First-principles data

compound & symmetry & functional & result \\
\hline
monoclinic Bi$_{3}$AsSe$_{2}$ & C2/c, No. 15 & r2SCAN+rVV10 & volume 27.3 Å³/atom \\
tetragonal Pd$_{8}$In$_{2}$Te & P4/mmm, No. 123 & r2SCAN & unscreened plasma energy of free electrons 3.12 eV; least unscreened plasma energy over polarisations 3.04 eV; plasmonic quality −ε1/ε2 at 633 nm 0.66; sunlight absorbed by an opaque piece 33 %; daylight through a 10 nm film 24 %; width of hyperbolic range 0.00 eV \\